Simulation summary

Task: estimate the DFT (r2SCAN) result for MgInF5 [C2/c].
Answer: electron density of states mass 0.58 m_e, effective density of conduction states at 300 K 1.1e+19 per cm³, distance to the next conduction band 2.45 eV, hole mass 6.3 m_e, hole density of states mass 7.9 m_e and effective density of valence states at 300 K 5.6e+20 per cm³